Simulation summary

[PBE+D3] pyrite-type SiAs₂ [Pa-3]: unit cell volume (12 atoms) = 224.7 Å³
[DFT-r2SCAN] rhombohedral La₂O₃ [R-3]: unit cell volume (hexagonal axes) = 564.1 Å³, number of formula units Z = 6